Sc2MgCBi (space group P4/mmm) by r²SCAN -> CIE 1976 lightness 71, color coordinate a* -1, b* coordinate in CIELAB colour space -3, chroma in the CIE L*a*b* colour space 3
Ta5NbIr2 (space group P-4m2) by r²SCAN -> CIE 1976 lightness 83, color coordinate a* 1, b* coordinate in CIELAB colour space -3, chroma in the CIE L*a*b* colour space 3
Cr3Si-type Mo3Sn by r²SCAN -> CIE 1976 lightness 82, color coordinate a* -3, b* coordinate in CIELAB colour space 1, chroma in the CIE L*a*b* colour space 3
YSc3Pt4 (space group P4/mmm) by r²SCAN -> CIE 1976 lightness 77, color coordinate a* -5, b* coordinate in CIELAB colour space 33, chroma in the CIE L*a*b* colour space 33
Li2AgSn (space group F-43m) by r²SCAN -> CIE 1976 lightness 64, color coordinate a* 58, b* coordinate in CIELAB colour space 11, chroma in the CIE L*a*b* colour space 59
Sc4MgSb5 (space group Immm) by r2SCAN+rVV10 -> CIE 1976 lightness 72, color coordinate a* -1, b* coordinate in CIELAB colour space -1, chroma in the CIE L*a*b* colour space 1
CaPb (space group P4/mmm) by r²SCAN -> CIE 1976 lightness 83, color coordinate a* 2, b* coordinate in CIELAB colour space 27, chroma in the CIE L*a*b* colour space 28
CaCoP (space group C2/m) by r²SCAN -> CIE 1976 lightness 72, color coordinate a* -1, b* coordinate in CIELAB colour space 6, chroma in the CIE L*a*b* colour space 6